Simulation summary

ScZr2Ru4Al [R-3m] by r²SCAN → bare plasma frequency ωpl 4.17 eV, Fermi velocity vF (rms) 4.80 ×10⁵ m/s, interconnect figure of merit ρλ 14.9 ×10⁻¹⁶ Ω m², ωp,min 4.09 eV, maximum plasma frequency 4.34 eV, electrical resistivity times electron mean free path (ρ·λ) for transport along the best axis 13.9 ×10⁻¹⁶ Ω m²
Ni3Sn [Pmmn, #59] by r²SCAN → bare plasma frequency ωpl 4.51 eV, Fermi velocity vF (rms) 4.14 ×10⁵ m/s, interconnect figure of merit ρλ 10.4 ×10⁻¹⁶ Ω m², ωp,min 4.07 eV, maximum plasma frequency 4.82 eV, electrical resistivity times electron mean free path (ρ·λ) for transport along the best axis 8.94 ×10⁻¹⁶ Ω m²
YCuBN [P4/nmm] by r²SCAN → bare plasma frequency ωpl 5.09 eV, Fermi velocity vF (rms) 6.34 ×10⁵ m/s, interconnect figure of merit ρλ 12.3 ×10⁻¹⁶ Ω m², ωp,min 3.57 eV, maximum plasma frequency 5.70 eV, electrical resistivity times electron mean free path (ρ·λ) for transport along the best axis 9.90 ×10⁻¹⁶ Ω m²
Mn2Pd6Sn [P-1] by r²SCAN → bare plasma frequency ωpl 4.05 eV, Fermi velocity vF (rms) 5.23 ×10⁵ m/s, interconnect figure of merit ρλ 16.5 ×10⁻¹⁶ Ω m², ωp,min 3.77 eV, maximum plasma frequency 4.53 eV, electrical resistivity times electron mean free path (ρ·λ) for transport along the best axis 13.5 ×10⁻¹⁶ Ω m²
La4Os6O19 [I23] by r²SCAN → bare plasma frequency ωpl 0.20 eV, Fermi velocity vF (rms) 1.11 ×10⁵ m/s, degree of spin polarization of the current -99 %
AuAlSn [C2/m, #12] by r²SCAN → bare plasma frequency ωpl 5.99 eV, Fermi velocity vF (rms) 9.88 ×10⁵ m/s, interconnect figure of merit ρλ 14.6 ×10⁻¹⁶ Ω m², ωp,min 4.77 eV, maximum plasma frequency 6.78 eV, electrical resistivity times electron mean free path (ρ·λ) for transport along the best axis 12.4 ×10⁻¹⁶ Ω m²
AuAsTeO6 [P-31c, #163] by r²SCAN → bare plasma frequency ωpl 0.89 eV, Fermi velocity vF (rms) 2.18 ×10⁵ m/s, interconnect figure of merit ρλ 194 ×10⁻¹⁶ Ω m², ωp,min 0.88 eV, maximum plasma frequency 0.89 eV, electrical resistivity times electron mean free path (ρ·λ) for transport along the best axis 177 ×10⁻¹⁶ Ω m²
Th2Ni4ZnSi3 [P-4m2] by r²SCAN → bare plasma frequency ωpl 3.30 eV, Fermi velocity vF (rms) 3.16 ×10⁵ m/s, interconnect figure of merit ρλ 16.2 ×10⁻¹⁶ Ω m², ωp,min 2.36 eV, maximum plasma frequency 3.69 eV, electrical resistivity times electron mean free path (ρ·λ) for transport along the best axis 13.3 ×10⁻¹⁶ Ω m²
LaCuAl3 [I4mm, #107] by r²SCAN → bare plasma frequency ωpl 4.30 eV, Fermi velocity vF (rms) 7.03 ×10⁵ m/s, interconnect figure of merit ρλ 20.3 ×10⁻¹⁶ Ω m², ωp,min 3.74 eV, maximum plasma frequency 4.56 eV, electrical resistivity times electron mean free path (ρ·λ) for transport along the best axis 19.0 ×10⁻¹⁶ Ω m²
Ti2NiP5 [Pnma, #62] by r²SCAN → bare plasma frequency ωpl 2.63 eV, Fermi velocity vF (rms) 4.02 ×10⁵ m/s, interconnect figure of merit ρλ 31.1 ×10⁻¹⁶ Ω m², ωp,min 1.56 eV, maximum plasma frequency 3.37 eV, electrical resistivity times electron mean free path (ρ·λ) for transport along the best axis 19.2 ×10⁻¹⁶ Ω m²
Sc4SeS2 [R-3m, #166] by r²SCAN → bare plasma frequency ωpl 1.50 eV, Fermi velocity vF (rms) 1.95 ×10⁵ m/s, interconnect figure of merit ρλ 46.8 ×10⁻¹⁶ Ω m², ωp,min 1.15 eV, maximum plasma frequency 1.65 eV, electrical resistivity times electron mean free path (ρ·λ) for transport along the best axis 39.3 ×10⁻¹⁶ Ω m²
Zr2CuSi2 [C2/m, #12] by r²SCAN → bare plasma frequency ωpl 3.17 eV, Fermi velocity vF (rms) 3.80 ×10⁵ m/s, interconnect figure of merit ρλ 20.2 ×10⁻¹⁶ Ω m², ωp,min 2.78 eV, maximum plasma frequency 3.66 eV, electrical resistivity times electron mean free path (ρ·λ) for transport along the best axis 16.2 ×10⁻¹⁶ Ω m²
BaCaLa2Ni [P4/mmm, #123] by r²SCAN → bare plasma frequency ωpl 2.53 eV, Fermi velocity vF (rms) 3.41 ×10⁵ m/s, interconnect figure of merit ρλ 27.4 ×10⁻¹⁶ Ω m², ωp,min 2.18 eV, maximum plasma frequency 2.68 eV, electrical resistivity times electron mean free path (ρ·λ) for transport along the best axis 24.5 ×10⁻¹⁶ Ω m²
SrAu5In [I-4m2] by r²SCAN → bare plasma frequency ωpl 4.54 eV, Fermi velocity vF (rms) 7.78 ×10⁵ m/s, interconnect figure of merit ρλ 20.4 ×10⁻¹⁶ Ω m², ωp,min 4.31 eV, maximum plasma frequency 4.66 eV, electrical resistivity times electron mean free path (ρ·λ) for transport along the best axis 19.2 ×10⁻¹⁶ Ω m²
Cu5AgAu4 [Pmmm, #47] by r²SCAN → bare plasma frequency ωpl 7.96 eV, Fermi velocity vF (rms) 11.2 ×10⁵ m/s, interconnect figure of merit ρλ 8.98 ×10⁻¹⁶ Ω m², ωp,min 7.82 eV, maximum plasma frequency 8.04 eV, electrical resistivity times electron mean free path (ρ·λ) for transport along the best axis 8.42 ×10⁻¹⁶ Ω m²
tetragonal NbRu by r²SCAN → bare plasma frequency ωpl 7.16 eV, Fermi velocity vF (rms) 5.29 ×10⁵ m/s, interconnect figure of merit ρλ 5.40 ×10⁻¹⁶ Ω m², ωp,min 7.15 eV, maximum plasma frequency 7.16 eV, electrical resistivity times electron mean free path (ρ·λ) for transport along the best axis 4.67 ×10⁻¹⁶ Ω m²
LaCo4Sn6 [I-42m, #121] by r²SCAN → bare plasma frequency ωpl 2.36 eV, Fermi velocity vF (rms) 2.89 ×10⁵ m/s, interconnect figure of merit ρλ 30.1 ×10⁻¹⁶ Ω m², ωp,min 1.97 eV, maximum plasma frequency 2.53 eV, electrical resistivity times electron mean free path (ρ·λ) for transport along the best axis 26.7 ×10⁻¹⁶ Ω m²
TaCrPd6 [P4/mmm] by r²SCAN → bare plasma frequency ωpl 3.03 eV, Fermi velocity vF (rms) 3.81 ×10⁵ m/s, interconnect figure of merit ρλ 23.2 ×10⁻¹⁶ Ω m², ωp,min 1.90 eV, maximum plasma frequency 3.46 eV, electrical resistivity times electron mean free path (ρ·λ) for transport along the best axis 17.2 ×10⁻¹⁶ Ω m²
MnRuSi2 [P4/mmm] by r²SCAN → bare plasma frequency ωpl 6.00 eV, Fermi velocity vF (rms) 6.19 ×10⁵ m/s, interconnect figure of merit ρλ 9.46 ×10⁻¹⁶ Ω m², ωp,min 5.43 eV, maximum plasma frequency 6.26 eV, electrical resistivity times electron mean free path (ρ·λ) for transport along the best axis 9.13 ×10⁻¹⁶ Ω m²
Sc8IrCu2 [C2/m, #12] by r²SCAN → bare plasma frequency ωpl 1.29 eV, Fermi velocity vF (rms) 1.74 ×10⁵ m/s, interconnect figure of merit ρλ 55.1 ×10⁻¹⁶ Ω m², ωp,min 1.15 eV, maximum plasma frequency 1.43 eV, electrical resistivity times electron mean free path (ρ·λ) for transport along the best axis 41.8 ×10⁻¹⁶ Ω m²
Hf2CuSb3 [P-4m2, #115] by r²SCAN → bare plasma frequency ωpl 3.86 eV, Fermi velocity vF (rms) 4.99 ×10⁵ m/s, interconnect figure of merit ρλ 18.8 ×10⁻¹⁶ Ω m², ωp,min 2.19 eV, maximum plasma frequency 4.47 eV, electrical resistivity times electron mean free path (ρ·λ) for transport along the best axis 15.0 ×10⁻¹⁶ Ω m²
TaNbMnFe [F-43m, #216] by r²SCAN → bare plasma frequency ωpl 4.08 eV, Fermi velocity vF (rms) 4.16 ×10⁵ m/s, interconnect figure of merit ρλ 13.4 ×10⁻¹⁶ Ω m²
ScZr2 [Cmcm] by r²SCAN → bare plasma frequency ωpl 3.06 eV, Fermi velocity vF (rms) 3.24 ×10⁵ m/s, interconnect figure of merit ρλ 18.3 ×10⁻¹⁶ Ω m², ωp,min 3.00 eV, maximum plasma frequency 3.13 eV, electrical resistivity times electron mean free path (ρ·λ) for transport along the best axis 17.9 ×10⁻¹⁶ Ω m²
Y4ZrCo5 [P4/mmm] by r²SCAN → bare plasma frequency ωpl 2.77 eV, Fermi velocity vF (rms) 3.59 ×10⁵ m/s, interconnect figure of merit ρλ 24.8 ×10⁻¹⁶ Ω m², ωp,min 1.91 eV, maximum plasma frequency 3.12 eV, electrical resistivity times electron mean free path (ρ·λ) for transport along the best axis 19.6 ×10⁻¹⁶ Ω m²